ScTi2Ta in P4/mmm | r²SCAN | states at Fermi level with spin-orbit coupling 1.09 per eV per atom | cohesive energy with spin-orbit coupling 5.11 eV/atom